DFT results

* SnSe2/WTe2 bilayer: r2SCAN+rVV10 (remark: unreliable, as it has next to no gap) interlayer binding energy 15.26 meV/Å², separation between the two sheets 3.681 Å, interface dipole (ID) 0.343 eV